DFT (r2SCAN) predicts that As1 N1 Th1 (P21/m, #11) has a magnetic moment per formula unit of 0.00 μB.

DFT (r2SCAN) predicts that O15 Y2 Zr6 (Amm2, #38) has a total magnetic moment of 0.00 μB/formula unit.

WC gives Co2 V1 (Immm, #71) (remark: another spin order may be lower) a total magnetic moment of 1.23 μB/formula unit.

hybrid DFT (HSE06) predicts that Fe1 O4 Sb1 (C2, #5) has a net moment m per formula unit of 0.00 Bohr magnetons.

DFT (r2SCAN) gives Ge5Sb2Te5 (P3m1) a total spin moment per formula unit of 0.00 μB.

DFT-PBEsol predicts that Ga1 Se4 V1 (Cmmm, #65) has a net magnetic moment of 0.18 μB/formula unit.

DFT (r2SCAN) predicts that Fe2 O6 U1 (P-31m, #162) has a net magnetic moment of 0.00 μB/formula unit.

hybrid DFT (HSE06) predicts that Lu4ZrGe2O12 (C2/m) has a total magnetic moment of 0.00 μB per formula unit.